First-principles data

Within r²SCAN, SrZnOSe (10-10) (P63mc) (remark: on (10−10), next to O and Zn) is found to have a r²SCAN barrier height ΔE‡ for dissociating adsorbed H2 of 0.73 eV, an activation barrier Ea for dissociative adsorption of H2(g) calculated with the r2SCAN functional of 0.658 eV, a dissociative chemisorption energy of H2 with fragments on neighbouring sites at the r²SCAN level of -0.52 eV and an energy of the H2 dissociation transition state with the r2SCAN functional of 0.66 eV.